Simulation summary

Compound  Symmetry  Case  Theory  Remark  Electron effective mass m* [m_e]
hexagonal K4Er(P3O9)2Cl·3H2O  P6_3/m  -  r2SCAN meta-GGA  -  0.55
orthorhombic Y3TaO7  Cmcm  -  r2SCAN meta-GGA  -  2.00
triclinic Cu2ZnCdGa2S6  P1  biaxially strained by -1.2% in the (001) plane  DFT (PBEsol)  -  0.12
orthorhombic thallium titanyl phosphate (TlTiO(PO4))  Pnna  -  r2SCAN meta-GGA  -  2.80
monoclinic LaBS3  P2_1/m  -  HSE06 hybrid DFT  -  0.83
tetragonal potassium hexabromotitanate(IV) (K2TiBr6)  I4/m  -  HSE06 hybrid DFT  doubtful  2.27
Li2O  Fm-3m  -  r2SCAN, without spin-orbit coupling, over all directions  -  0.52
monoclinic Cs2Ag2CaCl6  C2/m  -  r2SCAN+rVV10  -  0.49